Within PBEsol, PdSrTe (I4_1md, No. 109) is found to have a shear modulus (Hill average) of 23.09 GPa, a Young's modulus (Hill average) of 61.77 GPa, an elastic constant C11 of 93.28 GPa, an elastic constant C12 of 36.11 GPa, an elastic constant C13 of 48.92 GPa and an elastic constant C33 of 129.2 GPa.
Within r²SCAN, the (100) face of Nb2PbO6 (C2/c, No. 15) is found to have a surface energy of 0.5 J/m².
Sn2Rh3Y (P6/mmm, No. 191) was studied in r²SCAN, where its mean Bader charge (Y) equals 1.82 e, its mean Bader charge (Rh) equals -0.83 e and its mean Bader charge (Sn) equals 0.33 e.
In2Pd4Y3 (C2/m, No. 12) was studied in r²SCAN, where its shear modulus equals 28.7 GPa, its Young's modulus equals 77.7 GPa, its Poisson ratio equals 0.35, its density equals 7.90 g/cm³, its hydrostatic bulk modulus equals 83.9 GPa and its universal anisotropy index equals 0.69.
Within r²SCAN, Sn2AlGa2RhSc3 (Amm2, No. 38) is found to have a states at the Fermi level of 0.29 per eV per atom.
GaV2C (P6_3/mmc, No. 194) (uniaxial strain ∥ [1-100]: +0.5%) was studied in HSE06, where its theoretical band gap equals 0.0 eV.
Within r²SCAN, AlFe3Ho2 (R-3m, No. 166) is found to have a shear modulus of 57 GPa and a Young's modulus of 141 GPa.
Within LDA, B4Se4Cl3F (Amm2) is found to have an electron effective mass of 0.57 electron masses.
Within r²SCAN, Co5Mn (P4/mmm, No. 123) is found to have an elastic constant (C11) of 272 GPa, an elastic constant (C12) of 147 GPa, an elastic constant (C13) of 143 GPa, an elastic constant (C33) of 259 GPa, an elastic constant (C44) of 149 GPa and an elastic constant (C66) of 152 GPa.
The (0001) face of delafossite RhAgO2 (R-3m, No. 166) (terminated by Ag over O and, on the other side, terminated by O over Rh) was studied in r²SCAN, where its mean surface energy equals 1.15 J/m² and its mean tensile surface stress averaged over directions equals 1.8 N/m.
Sb replacing Te in Hf2TeS6 (C2/m, No. 12) (optimal growth conditions for forming the defect) was studied in r2SCAN+rVV10 with HSE06 band edges, where its formation energy with Fermi level at valence band top (charge -1) equals 0.61 eV.
SrZnMnP2O8 (P-1, No. 2) (calculated at 600 K) was studied in r2SCAN+U, where its frequency below which heat is carried (50%) equals 52 cm-1 and its frequency below which heat is carried (90%) equals 167 cm-1.